Task: estimate the DFT-HSE06 result for SnSSe (I2_12_12_1).
Answer: unit cell volume (12 atoms) 379.9 Å³ and volume per atom 31.66 Å³

Task: estimate the vdW-DF-cx result for Sr2ZnBi2 (Cmc2_1).
Answer: cell volume (20 atoms) 655.1 Å³

Task: estimate the r2SCANh result for InPaO3 (Pm-3m).
Answer: volume of the conventional unit cell (Z = 1) 83.20 Å³

Task: estimate the DFT-PBE result for rhombohedral Sb.
Answer: volume of the conventional unit cell (hexagonal axes, 6 atoms) 191.6 Å³

Task: estimate the DFT (LDA) result for W2V2S5Te3 (Pm).
Answer: volume of the unit cell 232.4 Å³, number of formula units Z 1 and volume per atom 19.37 Å³

Q: What does DFT-r2SCAN give for MgCdZn2O4 (Pmn2_1)?
A: The unit cell volume is 204.6 Å³ and the number of formula units Z is 2.

Task: estimate the PET-OMAD-S (machine-learned potential) result for LaZr2Ga2 (Fmmm).
Answer: unit cell volume 454.3 Å³ and number of atoms in the cell 20

Task: estimate the DFT-PBE result for BiAlO3 (R32).
Answer: unit-cell volume (hexagonal axes, Z = 6) 376.4 Å³

Task: estimate the DFT-HSE06 result for YZnP (P-6m2).
Answer: conventional cell volume 55.32 Å³ and number of atoms in the cell 3

Q: What does r2SCAN+rVV10 give for MoWFe8 (Cmmm)?
A: The conventional cell volume is 245.0 Å³ and the number of formula units Z is 2.

Task: estimate the DFT-r2SCAN result for Sc6ReO12 (R-3).
Answer: volume of the unit cell (hexagonal axes, 57 atoms) 644.7 Å³

Q: What does r2SCAN+U give for MnH2CPO6 (C2/m)?
A: The cell volume is 462.4 Å³ and the number of atoms in the cell is 44.

Q: What does DFT-r2SCAN give for KHgPb (P6_3/mmc)?
A: The unit cell volume is 193.0 Å³ and the number of atoms in the cell is 6.

Task: estimate the DFT-HSE06 result for MAX-phase Mo2GaC.
Answer: conventional cell volume (8 atoms) 104.4 Å³ and volume per atom 13.05 Å³

Q: What does PET-MAD-S 1.6 (machine-learned potential) give for SiF3 (Fm-3m)?
A: The volume of the conventional unit cell (32 atoms) is 447.0 Å³.

Task: estimate the LAK result for Cd2STe (I4_1/amd).
Answer: unit cell volume 412.9 Å³, number of formula units Z 4 and volume per atom 25.81 Å³

Task: estimate the DFT-PBE result for V3Fe9Al2Si2 (P4mm).
Answer: unit cell volume (Z = 1) 180.5 Å³

Task: estimate the MACE-MPA-0 (machine-learned potential) result for Ta5Nb2Ru7 (P4/mmm).
Answer: unit cell volume (Z = 1) 226.4 Å³

Q: What does r2SCAN+rVV10 give for TlInS2-II?
A: The cell volume (hexagonal axes) is 285.6 Å³ and the number of atoms in the cell is 12.

Q: What does DFT-HSE06 give for PbBiSe2F (P4/nmm)?
A: The cell volume (Z = 2) is 251.5 Å³.

Q: What does DFT-r2SCAN give for zinc-blende GaSb?
A: The cell volume is 230.7 Å³ and the number of formula units Z is 4.

Task: estimate the PET-OMAD-S (machine-learned potential) result for MgCu2Se2 (P-4m2).
Answer: unit cell volume 95.22 Å³ and number of atoms in the cell 5

Q: What does DFT-r2SCAN give for CaMg6Zn6 (P6/mmm)?
A: The unit cell volume is 241.8 Å³, the number of formula units Z is 1 and the volume per atom is 18.60 Å³.

Q: What does DFT (LDA) give for Ga3NSb2 (I-4m2)?
A: The cell volume V (Z = 2) is 255.3 Å³.